Crystal; Symmetry; Theory; Remark; Result
monoclinic Ba₃B₆O₁₁F₂; P2₁; r2SCAN; signs depend on the cell's orientation; "piezoelectric strain coefficient d34 -2.7 pC/N; piezoelectric strain coefficient d36 0.0 pC/N"
Gd2YMg3Rh2Cu; Amm2; r2SCAN; -; "orbital-resolved DOS at EF for Gd 5d (eV⁻¹ per Gd atom) 0.91; orbital-resolved DOS at EF for Gd 4f (eV⁻¹ per Gd atom) 0.044; orbital-resolved DOS at EF for Y 4d (eV⁻¹ per Y atom) 0.92; orbital-resolved DOS at EF for Rh 4d (eV⁻¹ per Rh atom) 0.32; orbital-resolved DOS at EF for Cu 3d (eV⁻¹ per Cu atom) 0.078"